Simulation summary

According to LDA, defect chalcopyrite ZnGa₂S₄ has a unit-cell volume (Z = 2) of 276.2 Å³.
According to HSE06, SrLa₂Ga₃ intermetallic in P4/mmm has a unit-cell volume of 166.7 Å³ and a number of formula units Z of 1.